DFT results

Compound; Symmetry; Theory; Result
AlRuMg; Amm2; r2SCAN+D3(BJ)-ATM; unit cell volume (Z = 4) 176.4 Å³
zinc-blende GaSb; -; LAK; cell volume V (8 atoms) 245.7 Å³
W3Nb2V; P4/mmm; AM05; "conventional cell volume 93.99 Å³; number of atoms in the cell 6; volume per atom 15.67 Å³"
AuZrMg2; I4/mmm; r2SCAN-L; "cell volume (16 atoms) 319.6 Å³; volume per atom 19.98 Å³"
GaTl2In3Pd6; Cmmm; HSE06; "unit-cell volume 422.9 Å³; number of formula units Z 2"
Cu2Na3F5; I4/mmm; PBEsol; "unit cell volume (20 atoms) 244.8 Å³; volume per atom 12.24 Å³"
MgScY14; Amm2; r2SCAN; "volume of the unit cell 1036 Å³; number of atoms in the cell 32"
Pt3PdSi4; Cc; PET-OMat-S (machine-learned potential); "conventional cell volume 488.4 Å³; number of atoms in the cell 32; volume per atom 15.26 Å³"